Computed values

r2SCAN+rVV10 predicts that SnAsTe (space group P-3m1, no. 164) has a total spin moment of 0.00 μB per formula unit.
r²SCAN predicts that MgBe4Al2Ge2N8 (space group P2/c, no. 13) has a magnetic moment per formula unit of 0.00 μB.